triclinic copper tungsten oxide Cu2WO4(010) surface (space group P-1), on: cation
functional: r²SCAN+U+rVV10
E_ads(CO) on a metal or metalloid ion: -1.02 eV
E_ads(H2O) on a metal or metalloid ion: -0.46 eV
cation-site adsorption energy of CO relative to that of H2O: -0.55 eV